Calculated properties

compound, space group, functional, result
Cr1 O6 Rh1 Ti1, "P42nm, No. 102", r2SCAN+U, unit cell volume 183.1 Å³; number of formula units Z 2
Ca12 O25 Te4, "P1, No. 1", r²SCAN, unit cell volume (41 atoms) 571.5 Å³; volume per atom 13.94 Å³